PET-OMAD-S (machine-learned potential) run on GeSi2 in C2/m, No. 12 finished: min. optical phonon freq. at Γ (imag. as negative) = 95.54 1/cm, direction-averaged CLTE at 300 K = 2.696 ppm/K, Grüneisen γ(300 K) = 0.387, constant-pressure heat capacity at 300 K = 63.36 J/(mol K), absolute entropy at 298.15 K = 73.74 J/(mol K)
r²SCAN run on ordered GaAs0.25Sb0.75 in P-4m2, No. 115 finished: min. optical phonon freq. at Γ (imag. as negative) = 60.19 1/cm, direction-averaged CLTE at 300 K = 6.758 ppm/K, Grüneisen γ(300 K) = 0.818, constant-pressure heat capacity at 300 K = 47.54 J/(mol K), absolute entropy at 298.15 K = 72.98 J/(mol K)
r²SCAN run on TiAl3 in P63/mmc finished: min. optical phonon freq. at Γ (imag. as negative) = 155.3 1/cm, direction-averaged CLTE at 300 K = 10.98 ppm/K, CTE perpendicular to c at 300 K = 11.63 ppm/K, linear expansion coefficient α∥c at 300 K = 9.694 ppm/K, Grüneisen γ(300 K) = 1.571, constant-pressure heat capacity at 300 K = 90.44 J/(mol K); vs measured: TiAl3 (I4/mmm): linear thermal expansion coefficient = 14 10⁻⁶/K, linear thermal expansion coefficient = 13.5 10⁻⁶/K; TiAl3 (I4/mmm): linear thermal expansion coefficient = 10.65 10⁻⁶/K (293 to 1143 K), heat capacity = 98.38 J/(mol K) (298 K)
PET-OMAD-S (machine-learned potential) run on wurtzite SiC, started as wurtzite finished: min. optical phonon freq. at Γ (imag. as negative) = 256.7 1/cm, direction-averaged CLTE at 300 K = 2.484 ppm/K, CTE perpendicular to c at 300 K = 1.623 ppm/K, linear expansion coefficient α∥c at 300 K = 4.207 ppm/K, Grüneisen γ(300 K) = 0.725, constant-pressure heat capacity at 300 K = 27.32 J/(mol K); vs measured: SiC (4H, P63mc): linear thermal expansion coefficient = 4.2 10⁻⁶/K (in the basal plane); SiC (6H, P63mc): linear thermal expansion coefficient = 4.7 10⁻⁶/K (along c); SiC (phase not stated): Grüneisen parameter = 0.76 (300 K), heat capacity = 26.86 J/(mol K) (298 K); SiC (α, P63mc): linear thermal expansion coefficient = 4 10⁻⁶/K (polycrystal, 298 to 673 K)
PET-OMAD-S (machine-learned potential) run on TiAl4 in I4/mmm, No. 139 finished: min. optical phonon freq. at Γ (imag. as negative) = 75.84 1/cm, direction-averaged CLTE at 300 K = 18.63 ppm/K, Grüneisen γ(300 K) = 2.001, constant-pressure heat capacity at 300 K = 117.20 J/(mol K), absolute entropy at 298.15 K = 131.10 J/(mol K)
PET-OMAD-S (machine-learned potential) run on orthorhombic PbBr2, at 2 GPa finished: min. optical phonon freq. at Γ (imag. as negative) = 21.23 1/cm, direction-averaged CLTE at 300 K = 20.30 ppm/K, Grüneisen γ(300 K) = 1.472, constant-pressure heat capacity at 300 K = 75.63 J/(mol K), absolute entropy at 298.15 K = 151.89 J/(mol K); vs measured: PbBr2 (Pnma) at ambient pressure: heat capacity = 80.1 J/(mol K) (298 K); PbBr2 (orthorhombic, Pnma) at ambient pressure: standard entropy = 162 J/(mol K)
PBEsol run on ordered In0.2Ga0.4Al0.4As in Imm2, No. 44 finished: min. optical phonon freq. at Γ (imag. as negative) = 49.91 1/cm, direction-averaged CLTE at 300 K = 4.450 ppm/K, Grüneisen γ(300 K) = 0.562, constant-pressure heat capacity at 300 K = 45.90 J/(mol K), absolute entropy at 298.15 K = 65.02 J/(mol K)
PET-OMAD-S (machine-learned potential) run on MoB2 in Pmmn, No. 59 finished: min. optical phonon freq. at Γ (imag. as negative) = 186.1 1/cm, direction-averaged CLTE at 300 K = 4.879 ppm/K, Grüneisen γ(300 K) = 1.365, constant-pressure heat capacity at 300 K = 48.78 J/(mol K), absolute entropy at 298.15 K = 37.47 J/(mol K); vs measured: MoB2 (phase not stated): linear thermal expansion coefficient = 7.7 10⁻⁶/K